DFT results

DFT-r2SCAN predicts that Sc2NiPtGa4 (Amm2) has an optical reflectivity R at 450 nm of 49 %, an optical reflectivity R at 550 nm of 51 %, an optical reflectivity R at 633 nm of 54 % and an optical reflectivity R at 650 nm of 54 %.

PET-MAD-S 1.6+D3(BJ) (machine-learned potential) gives RbYLuF7 (Amm2) a formation energy of -4.21 eV/atom.

DFT-r2SCAN predicts that Sr3Pd4Ga4 (I-43m) has a zz component of the Sr electric-field-gradient tensor in its principal axis system of -13.5 ×10²¹ V/m², an electric field gradient asymmetry η at the strontium nucleus of 0.00, a magnitude of CQ(Sr) of 99.2 MHz, a position of the highest-frequency peak in the strontium NQR spectrum of 16.5 MHz, a zz component of the Pd electric-field-gradient tensor in its principal axis system of -1.43 ×10²¹ V/m² and an electric field gradient asymmetry η at the palladium nucleus of 0.00.

DFT-r2SCAN gives Bi3RhO7 (C2221) a net spin moment of 0.00 Bohr magnetons per atom.